Calculated properties

With Boltzmann equation in r²SCAN, with Er's mass set to 45, we obtain for Er3B5O12 in Pmna (temperature: 300, grain: 20, mass of: Er, mass: 45.0) a mean phonon thermal conductivity κph for 20 nm grains at 300 K from the Boltzmann transport equation with r2SCAN force constants and an altered mass for one atomic species of 3.64 W/m-K.
Calculations on AgAlTe2 in I-42d (temperature: 300, grain: 20, mass of: Ag, mass: 63.5) with Boltzmann equation in r²SCAN, with Ag's mass set to 63.5 yield a mean phonon thermal conductivity κph for 20 nm grains at 300 K from the Boltzmann transport equation with r2SCAN force constants and an altered mass for one atomic species of 0.88 W/m-K.